Simulation summary

At the HSE06 level, LaScNi2Si2(11-20) surface [P-3m1] (8.2 Å thick) shows a N(E) within ~0.2 eV of E_F of 0.262 states/eV per atom.
At the r²SCAN level, RuIrAu2 [I-4m2] shows a N(E) within ~0.2 eV of E_F of 1.147 states/eV per atom and an average electron speed at the Fermi level of 2.777 10⁵ m/s.
According to PBEsol, LaRh2NiB [P4/mmm] has a N(E) within ~0.2 eV of E_F of 0.171 states/eV per atom, a Hill-averaged shear modulus G_H of 60.22 GPa, a Young's modulus E in the Hill approximation of 162.1 GPa, a C11 of 302.7 GPa, a C12 of 125.3 GPa and a C13 of 109.6 GPa.
According to BEEF-vdW, W5Ag [Cmmm] (under biaxial strain of -1% in the (001) plane) has a N(E) within ~0.2 eV of E_F of 0.842 states/eV per atom, an E(ε) − E(0) of 4.706 meV/atom and an average in-plane stress (tensile positive) of -4.663 GPa.
According to PBEsol+D3(BJ), SrCuZn2Ga [Imm2] has a N(E) within ~0.2 eV of E_F of 0.501 states/eV per atom.
According to r²SCAN, the (010) surface of FePd3Cu [Cmcm] (8.9 Å film) has a N(E) within ~0.2 eV of E_F of 0.393 states/eV per atom, a spin polarization P close to the Fermi level of -33.72 % and a largest single-site spin moment (m_max) of 3.559 μB.
According to HISS, CrTi3P4 [P2/m] (remark: not the ground state) has a N(E) within ~0.2 eV of E_F of 0.272 states/eV per atom, a spin polarization P close to the Fermi level of -9.67 % and a largest single-site spin moment (m_max) of 3.059 μB.
At the PBEsol level, TiNbSi4(0 0 1) surface [C2/m] (14.3 Å thick) shows a N(E) within ~0.2 eV of E_F of 0.448 states/eV per atom.
According to MS1, Si2C3 [Imma] (under biaxial strain of +1.6% in the (010) plane) (remark: doubtful: the k-mesh, or the interpolation on it, may be too coarse) has a N(E) within ~0.2 eV of E_F of 0.205 states/eV per atom.
According to HSE06, HfTi2Zn [P4/mmm] has a N(E) within ~0.2 eV of E_F of 0.669 states/eV per atom.
At the SOGGA level, LaZn4In [Cmmm] (on the lattice of LaCu4In) shows a N(E) within ~0.2 eV of E_F of 0.269 states/eV per atom.
At the r²SCAN level, ZrCrB [P4/nmm] shows a N(E) within ~0.2 eV of E_F of 0.612 states/eV per atom.
At the WC level, Ta2TiMoP4 [Pmm2] shows a N(E) within ~0.2 eV of E_F of 0.246 states/eV per atom.
At the TPSS level, NbRu5Al4 [P4/mmm] shows a N(E) within ~0.2 eV of E_F of 0.622 states/eV per atom.
At the PBEsol level, Mg4CuO5(1 1 0) surface [I4/mmm] (8.4 Å thick) shows a N(E) within ~0.2 eV of E_F of 0.211 states/eV per atom, a spin polarization P close to the Fermi level of -40.61 % and a largest single-site spin moment (m_max) of 0.619 μB.
According to rev-vdW-DF2, Ta5Hg [P4/mmm] has a N(E) within ~0.2 eV of E_F of 1.101 states/eV per atom.
According to OFR2, Mn2AlPt [P4/mmm] (remark: not the ground state) has a N(E) within ~0.2 eV of E_F of 0.551 states/eV per atom, an average electron speed at the Fermi level of 3.153 10⁵ m/s, a spin polarization P close to the Fermi level of -54.62 % and a largest single-site spin moment (m_max) of 3.443 μB.
According to PBEsol+D3(BJ), Ag5Al4 [I4/mmm] has a N(E) within ~0.2 eV of E_F of 0.343 states/eV per atom.
According to HSE06, CaPt3B2 [P6/mmm] has a N(E) within ~0.2 eV of E_F of 0.223 states/eV per atom.
According to PBEsol, Ta2MnFe [Fm-3m] has a N(E) within ~0.2 eV of E_F of 0.744 states/eV per atom, an average electron speed at the Fermi level of 3.399 10⁵ m/s, a spin polarization P close to the Fermi level of 61.26 %, a Hill-averaged shear modulus G_H of 92.75 GPa, a Young's modulus E in the Hill approximation of 247.6 GPa and a C11 of 391.3 GPa.
According to HSE06, Zr3AgAl3Si2 [P-62m] has a N(E) within ~0.2 eV of E_F of 0.421 states/eV per atom.
According to TM, Ta6CSb [R-3] has a N(E) within ~0.2 eV of E_F of 0.690 states/eV per atom.
At the revTPSS level, Rb2Au6SnGe [R3m] shows a N(E) within ~0.2 eV of E_F of 0.163 states/eV per atom.
According to r²SCAN, Zn2Cu [P4/nmm] (-1.2% biaxial strain in the (001) plane) has a N(E) within ~0.2 eV of E_F of 0.206 states/eV per atom and an average in-plane stress (tensile positive) of -0.733 GPa.